Calculated properties

| Crystal | Space group | System | Method | Energy of defect formation with the Fermi level at the gap centre [eV] |
|---|---|---|---|---|
| K3B6O10Br | R3m, rhombohedral | silicon-on-boron substitution, Wyckoff position 9b at (0.25, 0.75, 0.34), most favourable chemical potential limit for the defect | r²SCAN with HSE06 band edges | 0.99 |